Computed values

r2SCAN+rVV10 run on Sc6 Te2 Zn1 (space group No. 62) finished: unit-cell volume = 826.9 Å³, number of atoms in the cell = 36